α-LiAlO2 (R-3m): calculated and measured properties

### Lattice constant a
| source | value | notes |
|---|---|---|
| DFT (PBE) | 2.825 Å | calculated |
| DFT-LDA | 2.779 Å | calculated |
| DFT (PBEsol) | 2.803 Å | calculated |
| r2SCAN meta-GGA | 2.795 Å | calculated |
| experiment | 2.8 Å | α |

### Lattice constant c
| source | value | notes |
|---|---|---|
| DFT (PBEsol) | 14.19 Å | calculated |
| r2SCAN meta-GGA | 14.13 Å | calculated |
| DFT (PBE) | 14.34 Å | calculated |
| DFT-LDA | 13.97 Å | calculated |
| experiment | 14.214 Å | α, NaHF2 type |

### Heat capacity at 300 K
| source | value | notes |
|---|---|---|
| PET-OMAD-S (machine-learned potential) | 70.6 J/(K mol LiAlO2) | calculated |
| PBEsol, quasi-harmonic to first order, at constant pressure, with the electrons' part, if any | 70.8 J/(K mol LiAlO2) | calculated |
| DFT (PBEsol) | 69.4 J/(K mol LiAlO2) | calculated |
| experiment | 67.83 J/(mol K) | heat capacity, α, 298.15 K |

### Density
| source | value | notes |
|---|---|---|
| HSE06 hybrid DFT | 3.43 g/cm³ | calculated |
| DFT-LDA | 3.516 g/cm³ | calculated |
| DFT (PBE) | 3.31 g/cm³ | calculated |
| r2SCAN+D4 | 3.46 g/cm³ | calculated |
| HSE06+D3 | 3.57 g/cm³ | calculated |
| r2SCAN0 | 3.5 g/cm³ | calculated |
| r2SCAN+rVV10 | 3.45 g/cm³ | calculated |
| r2SCANh | 3.45 g/cm³ | calculated |
| r2SCAN meta-GGA | 3.42 g/cm³ | calculated |
| DFT (PBEsol) | 3.401 g/cm³ | calculated |
| PBE0 | 3.43 g/cm³ | calculated |
| experiment | 3.401 g/cm³ | α |
| experiment | 3.4 g/cm³ | α, theoretical density |
| experiment | 3.41 g/cm³ | α |